| Compound | Space group | System | Method | Result |
|---|---|---|---|---|
| UWO₅ | P222₁ | - | r2SCAN+U | net magnetic moment μ 0.07 Bohr magnetons per atom |
| TaCu3 | Pm-3m | - | EAM (force field) | longitudinal acoustic velocity (polycrystalline average) 4.558 km s⁻¹; speed of sound (shear waves, polycrystal) 2.192 km s⁻¹; Debye temperature (elastic) 316.4 K |
| YRh2Sn | I4/mmm | - | DFT (r2SCAN) | per-atom electron population of the occupied Sn(5p) states 2.7; normalized first moment of the occupied Sn 5p projected density of states about E_F -3.75 eV |
| CaB₂SiS₆ | P1 | - | DFT (r2SCAN) | frequency of the lowest Γ-point optical mode (negative values denote imaginary frequencies) 69.57 1/cm; orientationally averaged electronic relative permittivity ε_r,∞ 5.518; direction-averaged n(0) 2.349 |
| Al₃NiRu | P3m1 | - | hybrid DFT (HSE06) | mean density of states in a window of roughly ±0.2 eV centred on E_F 0.504 states/eV per atom; G_H 64.87 GPa; E_VRH 169.8 GPa; C11 222.9 GPa; C12 97.13 GPa; C13 101.9 GPa |
| Sr2Cu3O5 | Cmmm | (100) surface, 3.9 Å film | DFT (r2SCAN) | electron work function 4.27 eV |
| (010)-oriented CaMg₂S₃ surface | Immm | film 5.4 angstroms in thickness | HSE06+BSE | lowest direct exciton binding energy 0.961 eV; first bright exciton energy E_X 3.200 eV |
| Fe3Pd4Ni | C2/m | Ru substituting for Fe (next to 4 Fe and 8 Pd), 1 in 12 | TM | mean density of states in a window of roughly ±0.4 eV centred on E_F 0.847 states/eV per atom; degree of spin polarisation around E_F -52.33 %; total magnetization of the cell 43.56 μB; highest spin moment of any atom 3.235 μB |